crystal & space group & case & functional & result \\
\hline
LaNbO$_{3}$(TeO$_{3}$) & P$\bar{1}$ & - & r²SCAN & Nb–O nearest-neighbor distance 1.77 Å; Te–O nearest-neighbor distance 1.87 Å; La–O nearest-neighbor distance 2.42 Å \\
KTiBr$_{3}$ & P1 & - & r2SCAN+U+rVV10 & mean-field transition temperature T$_{MF}$ 446 K; Weiss temperature -390 K; total magnon bandwidth W$_{mag}$ 147 meV \\
Tl$_{2}$PbBr$_{2}$F$_{2}$ & I4/mmm & - & r2SCAN shifted to the HSE06 gap + spin-orbit coupling & long-wavelength refractive index 2.18; high-frequency dielectric constant 4.74; n(589 nm) 2.31; optical birefringence (λ → ∞) 0.217; Δn at 589 nm 0.281; Abbe number 11 \\
Rb$_{2}$MnS$_{3}$ & Cmce & - & r2SCAN+rVV10 & m*$_{DOS}$ (electrons) 0.48 m_0; effective density of states in the conduction band at 300 K 8.5e+18 cm^-3; energy separation to the next conduction band of the same spin 0.09 eV; separation between the spin-up and spin-down conduction band minima 1.08 eV; hole effective mass m$_{p}$* 2.4 m_0; m$_{h}$* (DOS) 2.5 m_0 \\
KLiPuCl$_{6}$ & P$\bar{3}$1c & - & r2SCAN+rVV10 & E_above_hull 14 meV/atom; cohesive energy 3.76 eV per atom; density 3.25 g/cm³; DFT+SOC formation energy -2.199 eV per atom \\
KInBr$_{4}$ & Pnna & - & r2SCAN+rVV10 & ΔE(VB1–VB2) 0.00 eV \\
Co$_{3}$Ni$_{3}$In$_{2}$ & R3m & - & BEEF-vdW & net magnetization 0.65 μ_B/atom \\
Li$_{3}$Mg$_{2}$NpS$_{6}$ & C2/m & - & r²SCAN & net magnetization 0.00 μ_B/atom \\
C$_{18}$H$_{32}$CdN$_{6}$O$_{6}$S$_{2}$ & P$\bar{1}$ & - & r2SCAN+rVV10 shifted to the HSE06 gap & n (λ = 589 nm, E at 55° to b) 1.60; refractive index at 589 nm in a direction 37° from the a axis 1.79; index of refraction at 589 nm for light polarized 34° from the c-axis 1.84 \\
Sr$_{3}$Cu$_{2}$Sc$_{2}$O$_{5}$S$_{2}$(001) surface & I4/mmm & outermost layer half a plane of Cu, subsurface S, from the bulk band edges & r²SCAN & valence band maximum below the vacuum level 5.07 eV \\
LiBiS2 & R-3m & - & r2SCAN+rVV10 & net magnetization 0.00 μ_B/atom \\
CoNi2AuN & P4/mmm & - & r2SCAN + spin-orbit coupling & m$_{orb}$(N) for M ∥ a 0.004 Bohr magnetons \\